Computed values

According to r2SCAN+D3(BJ), the neutral phosphorus vacancy (VP) (next to 1 Ag, 2 Hg and 1 P) in Ag5Hg4P8Cl5 (C2/m, No. 12) (relative to the pure elements, supercell of 44 atoms) (remark: doubtful: it includes the strain energy of another functional's geometry) has a defect formation energy of 2.7 eV.

According to r²SCAN, ScAgSn (P4/nmm) (no spin) has an energy of formation of -0.5 eV per atom.

At the r²SCAN level, Sc8GeAs3Se4 (R-3m) shows an interband ε2 (0.5 eV) of 1.2, an interband ε2 (0.75 eV) of 0.96, an interband ε2 (1 eV) of 2.1, an interband ε2 (1.25 eV) of 3.8, an interband ε2 (1.5 eV) of 5.9 and an interband ε2 (2 eV) of 8.8.

According to r2SCAN+rVV10, K2Ge2O3 (I213) has a volume of 18 Å³ per atom.